rhombohedral Na2TlInF6 (R3) was studied in DFT-r2SCAN, where its energy of formation equals -2.71 eV/atom.
Within DFT-r2SCAN, HgTiTeO6 (P-31c) is found to have a mean Bader basin volume (Hg) of 18.2 Å³, a mean Bader basin volume (Ti) of 6.9 Å³, a mean Bader basin volume (Te) of 8.6 Å³ and a mean Bader basin volume (O) of 13.5 Å³.
cubic RhCuAgZn (F-43m) was studied in DFT-r2SCAN, where its interband ε2 (3 eV) equals 12 and its interband ε2 (5 eV) equals 5.3.
Within DFT-PBEsol, monoclinic PdPt3Ag (C2/c) is found to have a bulk modulus of 232 GPa.
Cd2TeSe (I-42d) was studied in r2SCAN+rVV10, where its bulk modulus equals 48 GPa.
Within DFT-r2SCAN, Mg6Pd2Ag (P-3m1) is found to have a states at the Fermi level per eV per atom of its element (Pd 4d) of 0.14 and a states at the Fermi level per eV per atom of its element (Ag 4d) of 0.033.
Within r2SCAN+rVV10 shifted to the HSE06 gap, trigonal La2HgI6 (P-31m) is found to have a calculated onset above band gap of 0.46 eV, an onset of direct absorption at 10 per μm of 3.09 eV, a direct absorption at 589 nm of 0.00 per μm and an efficiency of an ideal solar cell 0.5 μm thick by direct absorption of 5.2 %.
triclinic PdSi3As2 (P1) was studied in DFT-r2SCAN, where its mean Bader charge (Pd) equals -0.70 e, its mean Bader charge (Si) equals 0.87 e and its mean Bader charge (As) equals -0.96 e.
tetragonal barium trisulfide (001) on cubic rubidium hydride (100) was studied in r2SCAN+rVV10, where its work of separation equals 0.19 J/m², its shortest distance across equals 3.19 Å and its interface dipole equals 0.84 eV.
Within DFT-r2SCAN, tetragonal CaIr2Zn4 (I4/mmm) is found to have a states at the Fermi level per eV per atom of its element (Ca 3d) of 0.41, a states at the Fermi level per eV per atom of its element (Ir 5d) of 0.96 and a states at the Fermi level per eV per atom of its element (Zn 3d) of 0.017.
Within DFT-r2SCAN, scheelite-type SrMoO4 (I41/a) is found to have a density of 4.69 g/cm³, an energy above competing phases of -256 meV/atom and a cohesive energy of 5.90 eV/atom. Experiment gives it a density of 4.662 g/cm³ (298 K).
Within DFT-r2SCAN, V3Co5 (Cmmm) is found to have a states at the Fermi level of 0.67 per eV per atom.
Within PET-OMat-S (machine-learned potential), Mg3Cu2Zn2P4 (P-3m1) is found to have an energy of formation of -0.39 eV/atom.
The (001) surface of CaY6ThC10 (Pm) was studied in DFT-r2SCAN (remark: on the second side of (001), with the saddle 0.58 eV below the gas), where its barrier to splitting gaseous N2 in r2SCAN equals 0.00 eV.
The (130) surface plane of orthorhombic TbNiGa4 (Cmcm) (no spin) was studied in DFT-r2SCAN, where its work function equals 4.45 eV.
Within MACE-MPA-0 (machine-learned potential), monoclinic MgGaF5 (C2/c) (remark: without LO-TO splitting) is found to have a top optical phonon of 593 cm-1.